Simulation summary

Mg$_{3}$Rh$_{2}$Pt [#164]
functional: r2SCAN
unit cell volume: 178.8 Å³
number of atoms in the cell: 12

Cr3Ge [Pm-3m]
functional: LDA
unit cell volume: 45.59 Å³
number of atoms in the cell: 4
volume per atom: 11.40 Å³

TiMo$_{2}$V [#216]
functional: HSE06
unit cell volume (Z = 4): 238.2 Å³

Zr6Ta3Mo2C9 [I4/mmm]
functional: r2SCAN
unit cell volume (Z = 2): 510.8 Å³

rocksalt CdO
functional: r2SCAN
unit cell volume: 105.5 Å³
number of atoms in the cell: 8
volume per atom: 13.18 Å³

1T-TiTe2 [P-3m1]
functional: rev-vdW-DF2
unit cell volume: 79.59 Å³
number of atoms in the cell: 3

Ti$_{2}$VSi$_{3}$ [#38]
functional: PBEsol
unit cell volume: 163.7 Å³
number of formula units Z: 2

PbMg$_{5}$S$_{4}$Se$_{2}$ [#156]
functional: BEEF-vdW
unit cell volume (12 atoms): 313.6 Å³

rocksalt ZrN [#225]
functional: PBE
unit cell volume (8 atoms): 96.86 Å³

B$_{2}$NP [#187]
functional: LDA
unit cell volume: 51.82 Å³
number of atoms in the cell: 4
volume per atom: 12.95 Å³

Ge$_{2}$SnTe$_{2}$S$_{2}$ [#8]
functional: rev-vdW-DF2
unit cell volume: 376.4 Å³
number of formula units Z: 2
volume per atom: 26.89 Å³

Sc$_{2}$InN$_{2}$ [#71]
functional: r2SCAN
unit cell volume: 165.4 Å³
number of formula units Z: 2

ilmenite NiTiO$_{3}$
functional: HSE06
unit cell volume (hexagonal axes, Z = 6): 301.8 Å³

YIn3AlN5 [Imm2]
functional: SevenNet-l3i5 (machine-learned potential)
unit cell volume: 306.1 Å³
number of formula units Z: 2

ZnAlBiTe [#160]
functional: r2SCAN+rVV10
unit cell volume (hexagonal axes, Z = 3): 360.4 Å³
volume per atom: 30.03 Å³

HgZn$_{3}$S$_{2}$Se$_{2}$ [#156]
functional: PBE
unit cell volume (8 atoms): 188.0 Å³